Simulation summary

r²SCAN run on FeCo2Pt [I4/mmm] finished: interband ε2 (3 eV) = 15, interband ε2 (5 eV) = 6.0
r²SCAN run on MgPtZn2 [I4/mmm] finished: interband ε2 (0.5 eV) = 5.8, interband ε2 (0.75 eV) = 7.2, interband ε2 (1 eV) = 14, interband ε2 (1.25 eV) = 14, interband ε2 (1.5 eV) = 10, interband ε2 (2 eV) = 21
r²SCAN run on Y2RuGa2 [C2/m] finished: interband ε2 (3 eV) = 11, interband ε2 (5 eV) = 7.4
r²SCAN run on Y2CH2 [P-3m1] finished: interband ε2 (0.5 eV) = 0.00, interband ε2 (0.75 eV) = 0.13, interband ε2 (1 eV) = 4.3, interband ε2 (1.25 eV) = 5.9, interband ε2 (1.5 eV) = 6.9, interband ε2 (2 eV) = 8.8
r²SCAN run on La2Ni4PdGe3 [P-4m2] finished: interband ε2 (0.5 eV) = 70, interband ε2 (0.75 eV) = 35, interband ε2 (1 eV) = 21, interband ε2 (1.25 eV) = 20, interband ε2 (1.5 eV) = 19, interband ε2 (2 eV) = 16
r²SCAN run on Zr2GaBi3 [P-4m2] finished: interband ε2 (3 eV) = 26, interband ε2 (5 eV) = 9.2
r²SCAN run on Y6RhAl2 [P-62m] finished: interband ε2 (3 eV) = 10, interband ε2 (5 eV) = 6.5
r²SCAN run on LaMgAuIn [F-43m] finished: interband ε2 (3 eV) = 12, interband ε2 (5 eV) = 5.5
r²SCAN run on IrPdPt [P3m1] finished: interband ε2 (3 eV) = 12, interband ε2 (5 eV) = 4.7
r²SCAN run on Sr2MgCu4Zn3 [P-4m2] finished: interband ε2 (3 eV) = 4.4, interband ε2 (5 eV) = 2.9
r²SCAN run on V6GaP [Pm-3] finished: interband ε2 (0.5 eV) = 83, interband ε2 (0.75 eV) = 51, interband ε2 (1 eV) = 45, interband ε2 (1.25 eV) = 45, interband ε2 (1.5 eV) = 30, interband ε2 (2 eV) = 31
r²SCAN run on SrRuRh2Ga4 [R-3m] finished: interband ε2 (3 eV) = 11, interband ε2 (5 eV) = 5.5
r²SCAN run on ThRh2Si2 [I4/mmm] finished: interband ε2 (0.5 eV) = 39, interband ε2 (0.75 eV) = 43, interband ε2 (1 eV) = 30, interband ε2 (1.25 eV) = 21, interband ε2 (1.5 eV) = 22, interband ε2 (2 eV) = 16
r²SCAN run on LaMg2Cu2 [C2/m] finished: interband ε2 (0.5 eV) = 88, interband ε2 (0.75 eV) = 48, interband ε2 (1 eV) = 39, interband ε2 (1.25 eV) = 32, interband ε2 (1.5 eV) = 20, interband ε2 (2 eV) = 15
r²SCAN+rVV10 run on Ge3As2Te6 [R3m] finished: interband ε2 (0.5 eV) = 43, interband ε2 (0.75 eV) = 42, interband ε2 (1 eV) = 50, interband ε2 (1.25 eV) = 62, interband ε2 (1.5 eV) = 68, interband ε2 (2 eV) = 46
r²SCAN run on Sc2Mg3Zr2 [Cmmm] finished: interband ε2 (0.5 eV) = 97, interband ε2 (0.75 eV) = 55, interband ε2 (1 eV) = 48, interband ε2 (1.25 eV) = 41, interband ε2 (1.5 eV) = 40, interband ε2 (2 eV) = 25
r²SCAN run on MgCuAu14 [P4/mmm] finished: interband ε2 (0.5 eV) = 62, interband ε2 (0.75 eV) = 23, interband ε2 (1 eV) = 11, interband ε2 (1.25 eV) = 5.9, interband ε2 (1.5 eV) = 3.5, interband ε2 (2 eV) = 3.1
r²SCAN run on MgZn2-type ScFe2 finished: interband ε2 (0.5 eV) = 47, interband ε2 (0.75 eV) = 48, interband ε2 (1 eV) = 45, interband ε2 (1.25 eV) = 30, interband ε2 (1.5 eV) = 27, interband ε2 (2 eV) = 24
r²SCAN run on LaYB12 [Fm-3m] finished: interband ε2 (3 eV) = 6.2, interband ε2 (5 eV) = 8.3
r²SCAN run on Y2Pd3AgAl4 [P-4m2] finished: interband ε2 (3 eV) = 4.9, interband ε2 (5 eV) = 7.1
r²SCAN run on Li4Au2CdAl [P-4m2] finished: interband ε2 (0.5 eV) = 84, interband ε2 (0.75 eV) = 66, interband ε2 (1 eV) = 33, interband ε2 (1.25 eV) = 17, interband ε2 (1.5 eV) = 11, interband ε2 (2 eV) = 4.2
r²SCAN run on Ba2Pt2In [Immm] finished: interband ε2 (0.5 eV) = 54, interband ε2 (0.75 eV) = 30, interband ε2 (1 eV) = 20, interband ε2 (1.25 eV) = 17, interband ε2 (1.5 eV) = 17, interband ε2 (2 eV) = 13
r²SCAN run on Sr2CaCu2 [P4/mbm] finished: interband ε2 (0.5 eV) = 71, interband ε2 (0.75 eV) = 51, interband ε2 (1 eV) = 42, interband ε2 (1.25 eV) = 27, interband ε2 (1.5 eV) = 16, interband ε2 (2 eV) = 7.4
r²SCAN+rVV10 run on AuSb [Cmcm] finished: interband ε2 (3 eV) = 12, interband ε2 (5 eV) = 5.7
r²SCAN run on SrIr2GeSi [P4/nmm] finished: interband ε2 (3 eV) = 9.9, interband ε2 (5 eV) = 5.4
r²SCAN run on Ag4Zn8Al [Pmm2] finished: interband ε2 (0.5 eV) = 147, interband ε2 (0.75 eV) = 82, interband ε2 (1 eV) = 39, interband ε2 (1.25 eV) = 24, interband ε2 (1.5 eV) = 18, interband ε2 (2 eV) = 18
r²SCAN run on La2TiPd9 [P4/mmm] finished: interband ε2 (0.5 eV) = 23, interband ε2 (0.75 eV) = 9.1, interband ε2 (1 eV) = 9.5, interband ε2 (1.25 eV) = 18, interband ε2 (1.5 eV) = 25, interband ε2 (2 eV) = 23
r²SCAN+rVV10 run on RbP [Pnma] finished: interband ε2 (3 eV) = 1.2, interband ε2 (5 eV) = 4.1
r²SCAN+rVV10 run on CaSn3Se4 [Cmmm] finished: interband ε2 (3 eV) = 18, interband ε2 (5 eV) = 8.7
r²SCAN run on NiPt5Ag2 [I4/mmm] finished: interband ε2 (0.5 eV) = 119, interband ε2 (0.75 eV) = 81, interband ε2 (1 eV) = 70, interband ε2 (1.25 eV) = 42, interband ε2 (1.5 eV) = 33, interband ε2 (2 eV) = 22
r²SCAN run on SrPdP2 [Cmcm] finished: interband ε2 (0.5 eV) = 68, interband ε2 (0.75 eV) = 44, interband ε2 (1 eV) = 22, interband ε2 (1.25 eV) = 15, interband ε2 (1.5 eV) = 11, interband ε2 (2 eV) = 6.9
r²SCAN run on La2RhIrGa4 [Amm2] finished: interband ε2 (0.5 eV) = 61, interband ε2 (0.75 eV) = 34, interband ε2 (1 eV) = 28, interband ε2 (1.25 eV) = 26, interband ε2 (1.5 eV) = 25, interband ε2 (2 eV) = 20